Simulation summary

When AgCo₂Ru [P3m1] (P = 3 GPa) is calculated with PBEsol+DMFT, the electronic heat capacity coefficient γ is 62.96 mJ/(mol K²).
We ran PBEsol+DMFT on the (001) surface of Ti6MoCo5 [Immm] (12.6 Å film) and found that its electronic heat capacity coefficient γ is 24.06 mJ/(mol K²).
When Ni₅Si [P6̄2m] is calculated with PBEsol+DMFT, the electronic heat capacity coefficient γ is 21.636 mJ/(mol K²).
We ran PBEsol+DMFT on HfTi2Zn3 [P-3m1] and found that its electronic heat capacity coefficient γ is 3.486 mJ/(mol K²).
We ran PBEsol+DMFT on Al₂MoW₃C₂ [P3m1] and found that its electronic heat capacity coefficient γ is 10.744 mJ/(mol K²).
When the (110) surface of ScIrCoIn [F-43m] (6.7 Å film) is calculated with PBEsol+DMFT, the electronic heat capacity coefficient γ is 13.788 mJ/(mol K²).
We ran PBEsol+DMFT on the (100) surface of WRuO₅ [Pmma] (7.7-Å-thick slab) and found that its electronic heat capacity coefficient γ is 7.651 mJ/(mol K²).
We ran PBEsol+DMFT on ZrFe4Si2 [P42/mnm] and found that its electronic heat capacity coefficient γ is 56.847 mJ/(mol K²).